Simulation summary

## amorphous Si27Sb10Se63
r2SCAN with HSE06's shift results
remark: a learned potential made the glass
n(1550 nm): 2.288

## NiCuSn2 in P2_1/m
r²SCAN results
CIELAB lightness L*: 83
CIELAB a*: 0.00
CIELAB yellow-blue coordinate b*: 2
chroma in the CIE L*a*b* colour space: 2

## film of tetragonal Pt2Si (100) on rock-salt NiO (100)
r2SCAN+rVV10 results
closest atomic contact across the interface: 1.72 Å
interfacial dipole: 0.97 eV

## GeSi in P-3m1
r²SCAN results
Ge 4s orbital occupancy per atom: 1.3
centre of gravity of the occupied Ge 4s states with respect to the top of the valence band: -9.57 eV
Ge 4p orbital occupancy per atom: 2.7
centre of gravity of the occupied Ge 4p states with respect to the top of the valence band: -3.97 eV
Si 3p orbital occupancy per atom: 2.8
centre of gravity of the occupied Si 3p states with respect to the top of the valence band: -4.19 eV

## SrRuPF in P4/nmm
r²SCAN results
electronic density of states at the Fermi level N(EF): 0.24 per eV per atom

## Ba2Sr4Cd3Mo3O18 in P-3
HSE06 results
computed Eg (direct): 3.82 eV

## diamond cubic Si in Fd-3m, interstitial N next to interstitial O
HSE06 results
E_bind (energy cost of separating the pair) for EF at the VBM: 1.93 eV
E_bind (energy cost of separating the pair) for EF at midgap: 1.85 eV
E_bind (energy cost of separating the pair) for EF at the CBM: 1.17 eV
E_bind (energy cost of separating the pair) for neutral pair from neutral constituents: 1.32 eV

## HgGa4P4Se in R3m, Se-site vacancy, under the most favorable growth conditions for the defect
r2SCAN with HSE06 band edges results
remark: further charges may be stable
formation energy at the VBM for charge state +2: 0.46 eV
formation energy at the VBM for charge state +1: 0.99 eV
formation energy at the VBM for charge state 0: 0.55 eV
formation energy at the VBM for charge state -1: 1.52 eV
formation energy at the VBM for charge state -2: 2.30 eV

## half-Heusler YAuSn, temperature: 600 K
r²SCAN results
phonon frequency below which 50% of the heat is carried: 37 cm⁻¹
phonon frequency below which 90% of the heat is carried: 110 cm⁻¹

## BiSbTe3 in P21/m
r2SCAN+rVV10 results
net magnetization: 0.00 μ_B/atom

## orthorhombic NiSi in Pnma
r²SCAN results
average linear CTE at 100 K: 4.2 10⁻⁶/K
average linear CTE at 200 K: 8.2 10⁻⁶/K
average linear CTE at 300 K: 9.6 10⁻⁶/K
average linear CTE at 400 K: 10.2 10⁻⁶/K
average linear CTE at 500 K: 10.6 10⁻⁶/K
average linear CTE at 700 K: 10.9 10⁻⁶/K
lab value: NiSi (Pnma): linear thermal expansion coefficient 12 10⁻⁶/K (approximate average for polycrystalline thin film)

## GaMoSbO6 in P4_2nm
r²SCAN results
in-plane (ab) electron effective mass: 9.5 m0
me*[001]: 6.1 m0

## Sr4SbAsO in I4mm, As on O's site
HSE06 results
trap level Et − Ev (0/−1): 1.63 eV
trap depth Ec − Et (0/−1): 0.11 eV

## Ba3Ir2O7 in I4/mmm
r²SCAN results
reflectivity for light of wavelength 450 nm: 22 %
reflectivity for light of wavelength 550 nm: 19 %
reflectivity for light of wavelength 633 nm: 13 %
reflectivity for light of wavelength 650 nm: 13 %

## film of CsCl-type ErMg (111) on hexagonal AcBr3 (10-10)
r2SCAN+rVV10 results
closest atomic contact across the interface: 2.83 Å
interfacial dipole: -0.34 eV

## K3ScF6 in C2/m
PBEsol results
formation energy per atom: -3.31 eV atom⁻¹